Sc2S3 (Fddd), Al_Sc center, Wyckoff position 16g (0.12, 0.12, 0.04), chemical potential limit giving the lowest defect formation energy; r²SCAN with HSE06 band edges; defect formation energy ΔHD,q (q = +2, EF = EV) 0.56 eV; defect formation energy ΔHD,q (q = 0, EF = EV) 0.41 eV
La2Ag2O2TeSe (P4mm), F on Te's site, in the growth that favours it most; r²SCAN with HSE06 band edges (remark: further charges may be stable); defect formation energy ΔHD,q (q = +1, EF = EV) 1.11 eV; defect formation energy ΔHD,q (q = 0, EF = EV) 1.96 eV; defect formation energy ΔHD,q (q = -1, EF = EV) 2.69 eV
Cd3BeTe4 (P-43m), Te on Cd's site, in the growth that favours it most; r²SCAN+rVV10 with HSE06 band edges (remark: further charges may be stable); defect formation energy ΔHD,q (q = +2, EF = EV) 0.69 eV; defect formation energy ΔHD,q (q = +1, EF = EV) 0.93 eV; defect formation energy ΔHD,q (q = 0, EF = EV) 1.42 eV; defect formation energy ΔHD,q (q = -1, EF = EV) 2.82 eV; defect formation energy ΔHD,q (q = -2, EF = EV) 4.10 eV
GeNb2Te4 (P21/c), V_Nb center, at (0.14, 0.71, 0.75), Wyckoff 4e, for the growth condition that minimizes the defect's E_f; r²SCAN+rVV10 with HSE06 band edges (remark: further charges may be stable); defect formation energy ΔHD,q (q = 0, EF = EV) 1.16 eV; defect formation energy ΔHD,q (q = -1, EF = EV) 1.18 eV; defect formation energy ΔHD,q (q = -2, EF = EV) 1.51 eV; defect formation energy ΔHD,q (q = -3, EF = EV) 1.91 eV
Cu2MgSnTe4 (I-42m), Ni_Sn center, Δμ at the growth limit of lowest defect ΔHf; r²SCAN+rVV10 with HSE06 band edges; defect formation energy ΔHD,q (q = +2, EF = EV) 1.88 eV; defect formation energy ΔHD,q (q = +1, EF = EV) 1.68 eV; defect formation energy ΔHD,q (q = 0, EF = EV) 1.29 eV; defect formation energy ΔHD,q (q = -1, EF = EV) 1.64 eV; defect formation energy ΔHD,q (q = -2, EF = EV) 2.59 eV; defect formation energy ΔHD,q (q = -3, EF = EV) 4.25 eV
Ir2S3 (Pbcn), V_S center, Wyckoff 4c, x = 0, y = 0.55, z = 0.25, in the chemical potential limit that most favors the defect; r²SCAN with HSE06 band edges; defect formation energy ΔHD,q (q = 0, EF = EV) 2.28 eV; defect formation energy ΔHD,q (q = -2, EF = EV) 4.92 eV
BiPS4 (Ibca), N on S's site, site 16f at 0.07 0.0 0.66, in the growth that favours it most; r²SCAN+rVV10 with HSE06 band edges; defect formation energy ΔHD,q (q = +3, EF = EV) 0.24 eV; defect formation energy ΔHD,q (q = +2, EF = EV) 1.46 eV; defect formation energy ΔHD,q (q = -1, EF = EV) 3.21 eV
geikielite (MgTiO3) (R-3), interstitial O, in the growth that favours it most; r²SCAN with HSE06 band edges (remark: further charges may be stable); defect formation energy ΔHD,q (q = +1, EF = EV) 1.70 eV; defect formation energy ΔHD,q (q = 0, EF = EV) 3.07 eV; defect formation energy ΔHD,q (q = -1, EF = EV) 6.76 eV
AlVO4 (C2/m), F_O center, 4i site at (0.14, 0, 0.01), under the growth conditions most favorable for the defect; r²SCAN with HSE06 band edges (remark: further charges may be stable); defect formation energy ΔHD,q (q = +1, EF = EV) -2.23 eV; defect formation energy ΔHD,q (q = 0, EF = EV) 0.24 eV; defect formation energy ΔHD,q (q = -1, EF = EV) 4.80 eV
SrMgP3O2N5 (P21/c), F_O center, at (0.28, 0.55, 0.45), Wyckoff 4e, for the growth condition that minimizes the defect's E_f; r²SCAN with HSE06 band edges; defect formation energy ΔHD,q (q = 0, EF = EV) 2.27 eV; defect formation energy ΔHD,q (q = -1, EF = EV) 5.10 eV
FeAs4 (C2221), N_As center, Wyckoff 8c, x = 0.22, y = 0.48, z = 0.7, in the chemical potential limit that most favors the defect; r²SCAN with HSE06 band edges; defect formation energy ΔHD,q (q = +1, EF = EV) 2.29 eV; defect formation energy ΔHD,q (q = 0, EF = EV) 3.02 eV; defect formation energy ΔHD,q (q = -1, EF = EV) 4.09 eV; defect formation energy ΔHD,q (q = -2, EF = EV) 6.21 eV
Mg2ZnO3 (Cmc21), Mg_i center, Δμ at the growth limit of lowest defect ΔHf; r²SCAN with HSE06 band edges (remark: further charges may be stable); defect formation energy ΔHD,q (q = +2, EF = EV) -2.35 eV
rock-salt AlN, O_N center, Δμ at the growth limit of lowest defect ΔHf; r²SCAN with HSE06 band edges; defect formation energy ΔHD,q (q = +1, EF = EV) -2.15 eV; defect formation energy ΔHD,q (q = -1, EF = EV) 9.38 eV
LaBi3Se6 (P21/m), Se_i center, Δμ at the growth limit of lowest defect ΔHf; r²SCAN+rVV10 with HSE06 band edges (remark: further charges may be stable); defect formation energy ΔHD,q (q = 0, EF = EV) 1.53 eV; defect formation energy ΔHD,q (q = -1, EF = EV) 3.12 eV; defect formation energy ΔHD,q (q = -2, EF = EV) 3.87 eV
RbDyO2 (R-3m), V_Dy center, Δμ at the growth limit of lowest defect ΔHf; r²SCAN with HSE06 band edges; defect formation energy ΔHD,q (q = 0, EF = EV) 5.12 eV; defect formation energy ΔHD,q (q = -2, EF = EV) 7.04 eV; defect formation energy ΔHD,q (q = -3, EF = EV) 9.06 eV
shcherbinaite (V2O5), C_O center, 2a position (0.25, 0.25, 1.01), optimal growth conditions for forming this defect; r²SCAN+rVV10 with HSE06 band edges (remark: further charges may be stable); defect formation energy ΔHD,q (q = +4, EF = EV) -3.82 eV; defect formation energy ΔHD,q (q = +3, EF = EV) -2.14 eV
NaSmSe2 (R-3m), Mg on Na's site, in the growth that favours it most; r²SCAN+rVV10 with HSE06 band edges; defect formation energy ΔHD,q (q = +1, EF = EV) -1.81 eV; defect formation energy ΔHD,q (q = 0, EF = EV) 0.70 eV
La2Ti2O5S2 (I4/mmm), S vacancy, in the growth that favours it most; r²SCAN with HSE06 band edges (remark: further charges may be stable; By its imaginary polar vibration the perfect crystal would distort at 0 K, and these numbers are for the undistorted form); defect formation energy ΔHD,q (q = +2, EF = EV) -2.09 eV; defect formation energy ΔHD,q (q = +1, EF = EV) -0.02 eV; defect formation energy ΔHD,q (q = 0, EF = EV) 2.05 eV
bytízite (Cu3SbSe3), Se_Sb center, Δμ at the growth limit of lowest defect ΔHf; r²SCAN with HSE06 band edges; defect formation energy ΔHD,q (q = +1, EF = EV) 1.30 eV; defect formation energy ΔHD,q (q = -1, EF = EV) 2.00 eV
CuInZrSe3 (Cmcm), Al_Zr center, Δμ at the growth limit of lowest defect ΔHf; r²SCAN with HSE06 band edges; defect formation energy ΔHD,q (q = 0, EF = EV) 1.26 eV; defect formation energy ΔHD,q (q = -1, EF = EV) 1.26 eV
Al6C3N2 (R-3m), O_N center, Δμ at the growth limit of lowest defect ΔHf; r²SCAN with HSE06 band edges (remark: further charges may be stable); defect formation energy ΔHD,q (q = +1, EF = EV) 0.23 eV
La2AgP2O (C2/m), Cl_O center, Δμ at the growth limit of lowest defect ΔHf; r²SCAN with HSE06 band edges (remark: further charges may be stable); defect formation energy ΔHD,q (q = 0, EF = EV) 2.16 eV
ScAsS3 (Pnma), F_S center, Wyckoff 4c, x = 0.49, y = 0.25, z = 0.62, in the chemical potential limit that most favors the defect; r²SCAN+rVV10 with HSE06 band edges; defect formation energy ΔHD,q (q = +1, EF = EV) -0.54 eV; defect formation energy ΔHD,q (q = 0, EF = EV) 1.02 eV
SiS2 (P21/c), P on Si's site, in the growth that favours it most; r²SCAN+rVV10 with HSE06 band edges; defect formation energy ΔHD,q (q = +1, EF = EV) -1.35 eV; defect formation energy ΔHD,q (q = 0, EF = EV) 1.08 eV; defect formation energy ΔHD,q (q = -1, EF = EV) 3.68 eV